Calculated properties

clinopyroxene ZnSiO3 in C2/c, Li on Zn's site, site 4e at 0 0.77 0.25
functional: r2SCAN with HSE06 band edges
remark: further charges may be stable
0–0 transition energy for electron capture starting from charge state 0: 4.00 eV
structural relaxation energy after a defect of charge 0 captures an electron: 1.46 eV
average phonon energy ⟨ħω⟩ for electron trapping at a defect of charge 0: 74 meV
lower-bound estimate of the Huang–Rhys parameter S for electron trapping in charge state 0: 19.7
classical electron capture barrier ΔEb (initial charge 0): 1.09 eV
emission peak energy for radiative electron capture in charge state 0: 2.53 eV

BaZnSi in P63/mmc, +2.4% biaxial strain in the (10-10) plane, other dimensions held
functional: r²SCAN
near-Fermi-level density of states (DOS, window half-width ≈ 0.2 eV): 0.248 states/eV per atom
E(ε) − E(0): 10.43 meV per atom
average in-plane normal stress (+ tensile, − compressive): 2.530 GPa

NiTeO4 in P2/c, temperature: 300
functional: Boltzmann equation in r2SCAN
remark: without scattering by spins
BTE-calculated mean phonon thermal conductivity κph at 300 K using the r²SCAN functional: 14.26 W m-1 K-1
lowest principal lattice thermal conductivity at 300 K from the phonon Boltzmann equation with r2SCAN force constants: 12.07 W m-1 K-1
κL anisotropy (max/min) at 300 K from the r²SCAN phonon BTE: 1.49

Rh(001)–Al2O3(100) (β-gallia type) interface
functional: r2SCAN+rVV10
remark: this method failed a lab check: a work of adhesion's change between two substrates
interfacial work of separation: 0.940 J/m²
Wad (capped at 2γ_metal): 0.944 J/m²
contact angle θ: 134 deg

Al4 Am3 La1 O12 in C2
functional: r²SCAN
average volume per atom: 10.7 Å³ per atom

Ba3Ge2B6O16 in P-1, (011) surface
functional: r²SCAN
surface energy: 0.63 J/m²

Mo1 S1 Se3 Ta1 in P3m1
functional: r2SCAN+rVV10
formation energy: -0.89 eV atom⁻¹

Cs1 Ga5 Te8 in I-4m2
functional: r2SCAN+rVV10
calculated density: 5.38 g cm⁻³
energy above the lowest-energy combination of other phases: 4 meV per atom
atomisation energy per atom: 3.07 eV atom⁻¹